Simulation summary

r2SCAN+rVV10 gives ordered Mg0.2Cd0.8S (R3m) (evaluated at temperature T = 300 K) a frequency below which heat is carried (50%) of 38 cm-1 and a frequency below which heat is carried (90%) of 120 cm-1.